V2ZnCa3O8 in R-3m, no. 166 was studied in PBEsol (remark: another spin order may be lower), where its total magnetic moment equals 2.00 μB per formula unit. Within r²SCAN, Cu2SrBaS3 in P2_12_12_1, no. 19 is found to have a total magnetic moment per formula unit of 0.00 μB. Within r²SCAN, Al4CaSr in F-43m, no. 216 is found to have a magnetic moment of 0.00 μB/formula unit. Within r2SCAN+rVV10, BaCd in Cmcm is found to have a total spin moment of 0.00 μB/formula unit. Within PBEsol, Al4Mn in I4/m, no. 87 (remark: other calculations of this phase find no net moment) is found to have a net moment of 1.32 μB/formula unit. Within HSE06, NiRe2O8 in P-3m1 is found to have a magnetic moment of 2.00 μB per formula unit. Within mBEEF, Zn2EuGe2 in I4/mmm, no. 139 is found to have a total spin moment per formula unit of 7.13 μB. Within HISS, CePdP in P63/mmc (remark: other calculations of this phase find no net moment) is found to have a total spin moment per formula unit of 1.01 μB. orthorhombic manganese phosphide was studied in MS2 (remark: other calculations of this phase find no net moment), where its net moment equals 1.46 μB/formula unit. Within r2SCAN+rVV10, GaMgBaLiSiN4 in P4_2, no. 77 is found to have a magnetic moment of 0.00 μB per formula unit. Within PBE, α-triphosphorus pentanitride in C2/c, no. 15 is found to have a total magnetic moment of 0.00 μB per formula unit. SnSi4Se6S4 in I-4, no. 82 was studied in HSE06, where its net moment equals 0.00 μB per formula unit.